{"formula": "IrBi₃", "sg": "Pnma, orthorhombic", "xc": "Meep, on r2SCAN", "contrast for dense lines and spaces on the mask [%]": 92.8, "mask-induced best-focus difference between two pitches [nm]": 12.3}
{"formula": "MnCoSn₄", "sg": "I4/m, tetragonal", "xc": "Meep, on r2SCAN", "contrast for dense lines and spaces on the mask [%]": 91.6, "mask-induced best-focus difference between two pitches [nm]": 15.5}